Simulation summary

monoclinic C8H4CaO4 in No. 14
functional: r²SCAN+rVV10
electron effective mass m*: 8.20 m_0

K2ZnPd2O6 in C2/m
functional: r²SCAN
electron effective mass m*: 2.20 m_0

orthorhombic Ba2Ga2O5 in No. 74
functional: r²SCAN
electron effective mass m*: 0.25 m_0

monoclinic Sb2SSe2 in No. 12, at 0.5 gigapascals
functional: LDA
electron effective mass m*: 0.16 m_0

orthorhombic CH4N2Se in No. 62, fixed CH4N2S cell
functional: rVV10
electron effective mass m*: 1.56 m_0

triclinic ordered FeSbSe0.75S0.25 in No. 1
functional: PBEsol
electron effective mass m*: 0.86 m_0

BSeF in Pm
functional: r²SCAN+rVV10
electron effective mass m*: 0.45 m_0

InGe2TaO8 in I-4m2
functional: r²SCAN
electron effective mass m*: 0.38 m_0